Computed values

## Ba$_2$BiIrO$_6$(1 1 1) slab in P$\bar{1}$, top layer a half layer of Bi, then Ba
r2SCAN results
tensile surface stress averaged over directions: 1.7 N/m

## C12H6Li2O4 in P21/c, O vacancy, site 4e at 0.1 0.67 0.57, in equilibrium with the phases into which the crystal would decompose
r2SCAN+rVV10 with HSE06 band edges results
formation energy with Fermi level at valence band top (charge +2): 1.49 eV
formation energy with Fermi level at valence band top (charge +1): 1.24 eV
formation energy with Fermi level at valence band top (charge 0): 2.74 eV